DFT results

Li₁₂Fe₄TaO₃(HPO₄)₃(PO₄)₄(OH) (space group P1)
functional: r²SCAN+U
remark: the magnetic order is undecided
net magnetic moment: 0.00 μB/formula unit

BaPd₂PbAs (space group I4/mmm)
functional: r2SCAN
net magnetic moment: 0.00 μB/formula unit

Pd7In5 (space group P2/m)
functional: r2SCAN
magnetic moment: 0.00 μB/formula unit

MnGa₂Br₂Cl₆ (space group C2/m)
functional: r²SCAN+U+rVV10
magnetic moment: 0.00 μB per formula unit

ZrMn₂Pd₉ (space group P4/mmm)
functional: AM05
remark: another spin order may be lower
magnetic moment per formula unit: 8.40 μB

Zn₃InN₃ (space group P6₃/mmc)
functional: r2SCAN
total spin moment per formula unit: 0.00 μB

BiRuFe₂O₆ (space group R3)
functional: PBEsol
remark: not the ground state; doubtful: the run may have ended in a false, metastable or unconverged electronic or spin state
total moment μ_tot: 6.91 μB per formula unit

ZrTiS₆ (space group Pm)
functional: vdW-DF-cx
total spin moment: 0.00 μB/formula unit

Er₂CuO₄ (space group I4/mmm)
functional: PBEsol+SOC
remark: other calculations of this phase find no net moment
total spin moment: 5.81 μB per formula unit

RbMnO₂ (space group Pnma)
functional: r2SCAN
net moment per formula unit: 4.0 μB

L10 NiPt (space group P4/mmm)
functional: PBE
total spin moment: 1.10 μB/formula unit

β-gallium(II) sulfide (space group P6₃/mmc)
functional: r²SCAN+D4
total spin moment per formula unit: 0.00 μB

LiTiN₂ (space group R3̄m)
functional: r2SCAN
net magnetic moment: 0.00 μB/formula unit

RuWO5 (space group C2/m)
functional: r²SCAN+rVV10
remark: the magnetic order is undecided
total spin moment per formula unit: 0.33 μB

TiNiH₃ (space group Cmcm)
functional: r2SCAN
total magnetic moment: 0.00 μB/formula unit

Cs₇AsTe₂ (space group P6₃/mmc)
functional: r²SCAN+rVV10
magnetic moment per formula unit: 0.00 μB

ReAg8 (space group I4/mmm)
functional: HSEsol
remark: another spin order may be lower
magnetic moment per formula unit: 3.36 μB

dicalcium ruthenate (Ca₂RuO₄) (space group Pbca)
functional: r2SCAN
total spin moment: 0.00 μB per formula unit

C2PN3Cl4 (space group Cmcm)
functional: r²SCAN+D4
net moment per formula unit: 0.00 μB

PtFe₅ (space group P3̄m1)
functional: PBE
net magnetic moment: 13.45 μB/formula unit

MgPt₃B (space group P4mm)
functional: r2SCAN
net magnetic moment: 0.00 μB/formula unit

Mo13C10 (space group Imm2)
functional: PBEsol
total magnetic moment: 0.00 μB per formula unit

uranyl bromide (UO₂Br₂) (space group Pmna)
functional: r²SCAN+rVV10
total magnetic moment: 0.00 μB per formula unit

SrCaMn2O6 (space group C2221)
functional: r²SCAN+U
net magnetic moment: 0.00 μB/formula unit

YPdIn2 (space group Cmcm)
functional: PBEsol
total spin moment per formula unit: 0.00 μB

Ba₂Cu₂O₃ (space group C2/m)
functional: HSE06
magnetic moment: 0.00 μB per formula unit

CaPt₃O₆ (space group Immm)
functional: r2SCAN
total spin moment: 0.00 μB/formula unit

Al₈BiAs₇ (space group F4̄3m)
functional: r2SCAN
net moment: 0.00 μB/formula unit

RbCoF3 (space group Pm-3m)
functional: B3LYP
remark: in its own antiferromagnetic order
total magnetic moment per formula unit: 0.00 μB

Cs4BaF6 (space group R-3c)
functional: r2SCAN
magnetic moment: 0.00 μB per formula unit

Mn₃FeSi₆ (space group Pcc2)
functional: r2SCAN
remark: the magnetic order is undecided
magnetic moment: 0.00 μB/formula unit

Sr₅Co₂Cr₃O₁₄ (space group P1)
functional: r2SCAN
remark: another spin order may be lower
net magnetic moment: 6.0 μB/formula unit